Simulation summary

formula  symmetry  method  remark  total spin moment per formula unit [μB]
Zn4B6O13  I-43m  r²SCAN  -  0.00
Hf6CoGa2  P-62m  PBEsol  -  0.00
Cs₂KAg₃Sb₂  R-3m, #166  r²SCAN  -  0.00
TlInF₆  P1, #1  r²SCAN  -  0.00
Fr4TlIBr4  P4mm  r2SCAN+rVV10  -  0.00
TaReB  Pmma  PBE  -  0.00
SrLaCuH₆  Cm, #8  r2SCANh  -  0.00
Fe₈CoRhPt₂  C2/m, #12  r²SCAN  another spin order may be lower  27.68
MgMn₂Se₃  Cmcm, #63  BLYP  -  0.00
Sr4As2O  I4/mmm  r2SCAN+rVV10  -  0.00
FeCoNi  I4mm, #107  PBEsol  -  5.06
Li₃AgMn₂F₁₂  P-3, #147  r²SCAN  another spin order may be lower  5.99
La₂MnFeO₆  R-3, #148  PBEsol  -  7.0
Ir₆Ga₂B  I4/m, #87  r2SCAN+rVV10  -  0.00
Na₁₁Cu₇O₁₂  Cm, #8  r2SCAN+U  -  0.00
TeSe₂  C2, #5  r2SCAN+rVV10  -  0.00
VIr  Pmma, #51  PBE  -  0.4
Zr₄Fe₂N  Fd-3m, #227  r²SCAN  -  0.00
Cr₅Al₄Si  P4/mmm, #123  PBEsol+SOC  another spin order may be lower  10.99
Hg2CdZnS4  P2221  r²SCAN  -  0.00
Hf2FePt  Fm-3m  r²SCAN  the magnetic order is undecided  0.00
Fe7Pb  I4/mmm  HSE03  another spin order may be lower  19.64
Ga₃AsS₃  Cmc2₁, #36  r2SCAN+rVV10  -  0.00
MnFe₂In  P4/mmm, #123  r²SCAN  another spin order may be lower  8.76